{"compound": "P4_2/mnm Ti2N(110)/Pbam PbZrO3(011) interface", "method": "r²SCAN+rVV10", "smallest cross-interface atomic separation [Å]": 1.84, "interface dipole Δ [eV]": -0.900}
{"compound": "K2HgSiTe4", "space_group": "I-42m", "system": "+0.75% uniaxial strain along [001]", "method": "PBEsol", "elastic strain energy [meV per atom]": 0.247, "uniaxial tensile stress (negative in compression) [GPa]": 0.347}
{"compound": "HfGe8Si3Se24", "space_group": "P1, #1", "method": "r²SCAN+rVV10", "volume per atom [A^3/atom]": 27.0}
{"compound": "lanthanum chromium nitride (LaCrN2)", "space_group": "Cmce, #64", "method": "r2SCAN", "number of electrons in occupied 2p states per N atom": 4.0, "DOS-weighted average of E − E_F over occupied N 2p states [eV]": -4.15}